P1 Pa4 S1 Se2 (P2/m, #10) by r2SCAN => magnetic moment per formula unit 2.10 μB